Task: estimate the r2SCAN+rVV10 result for Na<sub>3</sub>PaNp<sub>2</sub>Se<sub>6</sub> (sodium protactinium neptunium selenide) (space group C2/m).
Answer: first-neighbor distance r(Pa–Se) 2.90 angstrom, first-neighbor distance r(Np–Se) 2.95 angstrom and first-neighbor distance r(Na–Se) 2.99 angstrom

Task: estimate the r²SCAN result for PuOTe (space group P4/nmm).
Answer: first-neighbor distance r(Pu–O) 2.35 angstrom and first-neighbor distance r(Pu–Te) 3.25 angstrom

Task: estimate the r²SCAN result for Pd<sub>6</sub>Ga<sub>2</sub>B (palladium gallium boride) (space group Fm-3m).
Answer: first-neighbor distance r(Pd–B) 2.04 angstrom and first-neighbor distance r(Pd–Ga) 2.83 angstrom

Task: estimate the r²SCAN result for TiTaW<sub>6</sub> intermetallic (space group P4/mmm).
Answer: first-neighbor distance r(Ti–W) 2.75 angstrom, shortest W–W bond length 2.75 angstrom and first-neighbor distance r(Ta–W) 2.76 angstrom

Task: estimate the r²SCAN result for Ga<sub>2</sub>Ca<sub>3</sub>GeSi (space group Imm2).
Answer: shortest Ga–Ga bond length 2.41 angstrom, first-neighbor distance r(Ga–Si) 2.45 angstrom, first-neighbor distance r(Ga–Ge) 2.49 angstrom, first-neighbor distance r(Ca–Ga) 3.10 angstrom and first-neighbor distance r(Ca–Ge) 3.12 angstrom

Task: estimate the r2SCAN+U result for Cs<sub>2</sub>U<sub>3</sub>ReO<sub>12</sub> (cesium uranium rhenium oxide) (space group R-3m).
Answer: first-neighbor distance r(Re–O) 1.87 angstrom, first-neighbor distance r(U–O) 2.12 angstrom and first-neighbor distance r(Cs–O) 3.35 angstrom

Task: estimate the r2SCAN+rVV10 result for CsInBiH (cesium indium bismuth hydride) (space group P3m1).
Answer: first-neighbor distance r(In–H) 1.82 angstrom, first-neighbor distance r(Cs–H) 2.92 angstrom and first-neighbor distance r(In–Bi) 2.94 angstrom

Q: What does r²SCAN give for Ca<sub>3</sub>MgZn intermetallic (space group Pm-3m)?
A: The first-neighbor distance r(Ca–Zn) is 3.27 angstrom, the first-neighbor distance r(Ca–Mg) is 3.43 angstrom and the shortest Ca–Ca bond length is 3.57 angstrom.

Q: What does r²SCAN give for Na<sub>2</sub>Cm(CO<sub>3</sub>)(PO<sub>4</sub>) (space group P2<sub>1</sub>/m)?
A: The first-neighbor distance r(C–O) is 1.25 angstrom, the first-neighbor distance r(P–O) is 1.53 angstrom, the first-neighbor distance r(Na–O) is 2.27 angstrom and the d<sub>NN</sub>(Cm–O) is 2.33 angstrom.

Task: estimate the r²SCAN result for NdZn intermetallic (space group Pm-3m).
Answer: first-neighbor distance r(Nd–Zn) 3.18 angstrom

Task: estimate the r2SCAN+rVV10 result for Sc<sub>2</sub>Ba<sub>2</sub>Sb<sub>2</sub>As (space group I4/mmm).
Answer: first-neighbor distance r(Sc–As) 2.52 angstrom, first-neighbor distance r(Ba–As) 3.11 angstrom and first-neighbor distance r(Sc–Sb) 3.25 angstrom

Task: estimate the r²SCAN result for Y<sub>3</sub>Zn<sub>2</sub>Al intermetallic (space group P-3m1).
Answer: first-neighbor distance r(Y–Zn) 3.07 angstrom and first-neighbor distance r(Y–Al) 3.10 angstrom

Q: What does r²SCAN give for YCo2As2 (space group I4/mmm)?
A: The first-neighbor distance r(Co–As) is 2.31 angstrom and the first-neighbor distance r(Y–As) is 3.11 angstrom.

Task: estimate the r²SCAN result for strontium chromium rhenium oxide (Sr<sub>2</sub>CrReO<sub>6</sub>) (space group Fm-3m).
Answer: first-neighbor distance r(Re–O) 1.95 angstrom, first-neighbor distance r(Cr–O) 1.96 angstrom and first-neighbor distance r(Sr–O) 2.76 angstrom

Q: What does r²SCAN give for Sr<sub>2</sub>Ag<sub>5</sub>Ga<sub>2</sub> intermetallic (space group P4/mmm)?
A: The shortest Ga–Ga bond length is 2.61 angstrom, the first-neighbor distance r(Ag–Ga) is 2.62 angstrom, the shortest Ag–Ag bond length is 3.13 angstrom and the first-neighbor distance r(Sr–Ag) is 3.13 angstrom.

Task: estimate the r2SCAN+rVV10 result for Cs2KTaPo4 (space group I-42m).
Answer: first-neighbor distance r(Ta–Po) 2.71 angstrom, first-neighbor distance r(K–Po) 3.49 angstrom and first-neighbor distance r(Cs–Po) 3.78 angstrom

Q: What does r2SCAN+rVV10 give for SrCaSe<sub>2</sub> (strontium calcium selenide) (space group R-3m)?
A: The first-neighbor distance r(Ca–Se) is 2.99 angstrom and the first-neighbor distance r(Sr–Se) is 3.09 angstrom.

Task: estimate the r2SCAN+U result for Cs2TlCeF6 (space group Fm-3m).
Answer: first-neighbor distance r(Ce–F) 2.28 angstrom, first-neighbor distance r(Tl–F) 2.65 angstrom and first-neighbor distance r(Cs–F) 3.50 angstrom

Q: What does r²SCAN give for Sr<sub>8</sub>PtAu<sub>2</sub> intermetallic (space group C2/m)?
A: The first-neighbor distance r(Sr–Pt) is 2.96 angstrom and the first-neighbor distance r(Sr–Au) is 3.16 angstrom.

Q: What does r2SCAN+rVV10 give for Rb<sub>3</sub>CeAc<sub>2</sub>Se<sub>6</sub> (rubidium cerium actinium selenide) (space group C2/m)?
A: The first-neighbor distance r(Ce–Se) is 3.02 angstrom, the first-neighbor distance r(Ac–Se) is 3.12 angstrom and the first-neighbor distance r(Rb–Se) is 3.45 angstrom.

Task: estimate the r²SCAN result for La<sub>2</sub>RhPd intermetallic (space group C2/m).
Answer: first-neighbor distance r(La–Rh) 2.89 angstrom and shortest Pd–Pd bond length 2.95 angstrom

Q: What does r²SCAN give for Pd<sub>2</sub>AgAu intermetallic (space group Imma)?
A: The shortest Ag–Ag bond length is 2.82 angstrom, the first-neighbor distance r(Pd–Au) is 2.82 angstrom and the shortest Pd–Pd bond length is 2.82 angstrom.

Task: estimate the r²SCAN result for CaPdZn<sub>4</sub> intermetallic (space group F-43m).
Answer: shortest Zn–Zn bond length 2.53 angstrom, first-neighbor distance r(Pd–Zn) 3.00 angstrom and first-neighbor distance r(Ca–Zn) 3.01 angstrom

Q: What does r²SCAN give for Ag<sub>5</sub>SnSe<sub>6</sub> (silver tin selenide) (space group C2/m)?
A: The first-neighbor distance r(Ag–Se) is 2.61 angstrom and the first-neighbor distance r(Sn–Se) is 2.69 angstrom.